Within G0W0@r2SCAN (with r2SCAN's spin-orbit coupling added), MgAl2GeN4 (space group Pmn21) is found to have a computed least direct gap by G0W0 with spin-orbit coupling of 5.47 eV and a computed excess of the least direct gap over the band gap by G0W0 with spin-orbit coupling of 0.00 eV. orthorhombic zinc germanium dinitride (space group Pna21) was studied in G0W0@r2SCAN (with r2SCAN's spin-orbit coupling added), where its computed least direct gap by G0W0 with spin-orbit coupling equals 3.40 eV and its computed excess of the least direct gap over the band gap by G0W0 with spin-orbit coupling equals 0.00 eV. Within G0W0@r2SCAN (with r2SCAN's spin-orbit coupling added), HgGe3Si4As2 (space group P-3m1) is found to have a computed least direct gap by G0W0 with spin-orbit coupling of 0.95 eV and a computed excess of the least direct gap over the band gap by G0W0 with spin-orbit coupling of 0.19 eV. Within G0W0@r2SCAN (with r2SCAN's spin-orbit coupling added), Mg2GaAsN4 (space group Pmn21) is found to have a computed least direct gap by G0W0 with spin-orbit coupling of 4.01 eV and a computed excess of the least direct gap over the band gap by G0W0 with spin-orbit coupling of 0.02 eV. Within G0W0@r2SCAN (with r2SCAN's spin-orbit coupling added), Zn2AsBr (space group I-42d) is found to have a computed least direct gap by G0W0 with spin-orbit coupling of 2.45 eV and a computed excess of the least direct gap over the band gap by G0W0 with spin-orbit coupling of 0.02 eV.